{"compound": "Cr2MoMnO8", "space_group": "Cm", "method": "DFT-r2SCAN", "mean distance between the molybdenum site and the 6 closest atoms [Å]": 1.939}